DFT results

strontium gallium aluminum sulfide SrGaAlS4 (P4/nbm), substitutional Sn on the Al site, 1 in 4 | PET-OMat-S (machine-learned potential) | substitution energy E_sub 2.90 eV
laitakarite (Bi4Se3), substitutional Lu on the Bi site (3-fold site), 1 in 16 | optB88-vdW | substitution energy E_sub -0.69 eV
Sb2STe2 (R-3m), substitutional Cd on the Sb site, 1 in 14 | rVV10 | substitution energy E_sub 0.07 eV
1T-palladium ditelluride, substitutional Br on the Te site, 1 in 18 | DFT (PBEsol) | substitution energy E_sub 0.06 eV
Mg-Zr-Cu compound Mg3ZrCu4 (R-3m), substitutional Ti on the Zr site, 1 in 4 | PET-MAD-S 1.6 (machine-learned potential) | substitution energy E_sub 0.21 eV
Cs-Pd-Bi compound Cs2PdBi2 (C2/c), substitutional K on the Cs site (18-fold site), 1 in 12 | DFT (r2SCAN) | substitution energy E_sub 0.32 eV
Mg-Pt-Bi compound Mg3Pt12Bi (P4/mmm), substitutional Ni on the Pt site (site 3 of 5), 1 in 24 | r2SCAN+rVV10 (remark: doubtful: it includes the strain energy of another functional's geometry) | substitution energy E_sub 0.45 eV
Sn2Ge2Se3Te (Pm), I substituting for Se (site 4 of 6), 1 in 12 | PET-OMat-S (machine-learned potential) (remark: doubtful: it includes the strain energy of another functional's geometry) | substitution energy E_sub 0.39 eV